First-principles data

* HgZnBe2Te4 (space group Pc, no. 7): DFT-HSE06 valence band complexity factor N_v*K* from HSE06 1.0, HSE06 hole effective mass along the lightest direction 0.28 m_0, HSE06 hole effective mass along the heaviest direction 0.93 m_0, smallest HSE06 direct gap between the top two valence bands near the band edge 0.07 eV, assured HSE06 complexity factor for holes 1.0, assured m*_DOS,h (HSE06) 0.40 m_0